Formula; Symmetry; Method; Result
FeNiPdPt; P4_2/mmc, no. 131; r²SCAN; unit cell volume (Z = 2) 107.1 Å³
La3AlS6; Cmc21; HSE; "unit cell volume 1042 Å³; number of atoms in the cell 40; volume per atom 26.06 Å³"
NbZn2Al; P4/mmm, no. 123; HISS+SOC; "unit cell volume 60.19 Å³; number of atoms in the cell 4"
Co3Rh; C2/m; r²SCAN; unit cell volume (Z = 4) 189.6 Å³
Ag3Hg2In3Se8; P-4, no. 81; GGA-PBEsol; "unit cell volume 442.7 Å³; number of formula units Z 1"
BeAg2PbSe4; I-4, no. 82; r²SCAN; "unit cell volume 404.3 Å³; number of formula units Z 2"
Pt5CdSb; P4/mmm, no. 123; r²SCAN; unit cell volume (7 atoms) 122.1 Å³
CrSi2-type HfSn2; -; r²SCAN; "unit cell volume 200.6 Å³; number of atoms in the cell 9"